r²SCAN+rVV10 run on Ga4Bi3As (R3m) finished: bulk modulus = 50 GPa